First-principles data

Formula  Symmetry  System  Functional  Result
Co2AlSi2  P-3m1  -  PBEsol+DMFT  largest lasting moment of a d shell in the paramagnet 0.053 μB; largest instantaneous moment of a d shell 1.285 μB; mass enhancement of the quasiparticles 1.185
cubic Cu1 O4 Zn3  Pm-3m  -  PBEsol+DMFT  largest lasting moment of a d shell in the paramagnet 0.922 μB; largest instantaneous moment of a d shell 0.962 μB
orthorhombic Co2 Mn3 Ni2 Pt1  Fmm2  -  PBEsol+DMFT  largest lasting moment of a d shell in the paramagnet 3.174 μB; largest instantaneous moment of a d shell 3.422 μB
CaPt7Bi2P2  I4/mmm  Ni substituting for Pt (12-fold site), 1 in 14  PBEsol+DMFT  largest lasting moment of a d shell in the paramagnet 0.210 μB; largest instantaneous moment of a d shell 0.941 μB